r2SCAN gives H_{i} in tetragonal AgPd14Sn [P4/mmm, #123] a binding energy of one added H atom of 0.18 eV, a volume that one added H atom takes up of 4.0 Å³ and a change of the cell's net moment with one H atom added of 0.00 μB.

r²SCAN+rVV10 gives H_{i} in trigonal AsBiHg [P3m1, #156] a binding energy of one added H atom of -0.64 eV, a volume that one added H atom takes up of 6.7 Å³ and a change of the cell's net moment with one H atom added of 0.00 μB.

r2SCAN gives interstitial H in Ni2BeSi [Pmn21] a binding energy of one added H atom of -0.73 eV, a volume that one added H atom takes up of 3.2 Å³ and a change of the cell's net moment with one H atom added of 0.00 μB.